Calculated properties

r²SCAN+rVV10 predicts that NbICl3 (space group Immm, no. 71) has a field gradient Vzz (Nb) of -3.43 ×10²¹ V/m², a field gradient's asymmetry (Nb) of 0.66, a quadrupole coupling size (Nb) of 26.6 MHz, a highest NQR line (Nb) of 4.27 MHz, a field gradient Vzz (I) of -31.6 ×10²¹ V/m² and a field gradient's asymmetry (I) of 0.09.

DFT-r2SCAN predicts that SrScZn2 (space group P4/mmm, no. 123) has a field gradient Vzz (Sr) of -5.73 ×10²¹ V/m², a field gradient's asymmetry (Sr) of 0.00, a quadrupole coupling size (Sr) of 42.3 MHz, a highest NQR line (Sr) of 7.04 MHz, a field gradient Vzz (Sc) of 3.17 ×10²¹ V/m² and a field gradient's asymmetry (Sc) of 0.00.